Simulation summary

At the r2SCAN meta-GGA level, Ti7Zn3 [C2/m] shows a unit-cell volume of 321.6 Å³ and a number of formula units Z of 2.

At the r2SCAN+SOC level, Zr4C2PSe [P-6m2] shows a conventional cell volume of 129.3 Å³ and a number of atoms in the cell of 8.

According to DFT (PBEsol), InSnS2 [R-3m] has a cell volume (hexagonal axes) of 272.4 Å³ and a number of atoms in the cell of 12.

According to PET-OMat-S (machine-learned potential), Ni4Al [I4/m] has a unit cell volume (10 atoms) of 111.6 Å³.

According to HISS, Mg2La2Pd [I4/mmm] has a unit cell volume (Z = 2) of 279.7 Å³ and a volume per atom of 27.97 Å³.

According to DFT (PBEsol), CsCl-type YCu has a unit cell volume (Z = 1) of 40.18 Å³ and a volume per atom of 20.09 Å³.

At the r2SCAN+rVV10 level, BaPr2Lu2O7 [Cmc21] shows a conventional cell volume (Z = 4) of 749.3 Å³.

At the r2SCAN meta-GGA level, CoFe2Zn [P4mm] shows a volume of the unit cell of 48.05 Å³ and a number of atoms in the cell of 4.

At the r2SCAN meta-GGA level, CaCo4B4 [P42/n] shows a unit cell volume (Z = 2) of 180.2 Å³ and a volume per atom of 10.01 Å³.

At the DFT (PBEsol) level, Au2AgZn4 [R-3m] shows a unit cell volume (hexagonal axes, Z = 3) of 341.3 Å³.

At the SevenNet-0+D3(BJ) (machine-learned potential) level, C14H20CuF12N2O2 [P2/c] shows a cell volume of 961.2 Å³, a number of atoms in the cell of 102 and a volume per atom of 9.424 Å³.

At the HSE06 hybrid DFT level, Bi2SbS4 [Imma] shows a cell volume V of 737.2 Å³ and a number of atoms in the cell of 28.

At the MACE-MPA-0 (machine-learned potential) level, Au8Zn2Sn [C2/m] shows a conventional cell volume of 398.1 Å³ and a number of formula units Z of 2.

According to EAM (force field), PdPtNi8 [P4/m] has a unit cell volume of 115.3 Å³ and a number of atoms in the cell of 10.

According to PET-OMat-S (machine-learned potential), YFe6Ga6 [Immm] has a volume of the conventional unit cell (26 atoms) of 370.6 Å³.

At the AM05 level, HfNi6Sn [P-6m2] shows a unit cell volume (8 atoms) of 99.32 Å³.

According to MACE-MPA-0 (machine-learned potential), Hf6Ga2Ge [P4/mmm] has a volume of the conventional unit cell of 195.7 Å³ and a number of atoms in the cell of 9.

At the r2SCAN meta-GGA level, KAu3Hf2O6 [C2/m] shows a volume of the unit cell (24 atoms) of 375.8 Å³ and a volume per atom of 15.66 Å³.

At the r2SCAN meta-GGA level, NaMoSi2O6 [P-1] shows a volume of the conventional unit cell (Z = 2) of 220.2 Å³ and a volume per atom of 11.01 Å³.

According to optPBE-vdW, RbK3Se2 [P-4m2] has a unit cell volume of 238.9 Å³ and a number of formula units Z of 1.

At the r2SCAN+rVV10 level, La2CCl2 [Immm] shows a unit cell volume (Z = 4) of 522.2 Å³.

At the r2SCAN+rVV10 level, CuTaNbSe4 [P2/m] shows a cell volume V of 269.6 Å³ and a number of formula units Z of 2.

According to r2SCAN meta-GGA, Cs2TlSb [P21/m] has a unit cell volume (8 atoms) of 399.6 Å³ and a volume per atom of 49.95 Å³.

According to r2SCAN+rVV10, Sn4As2Se [C2/m] has a unit-cell volume of 1076 Å³, a number of formula units Z of 6 and a volume per atom of 25.61 Å³.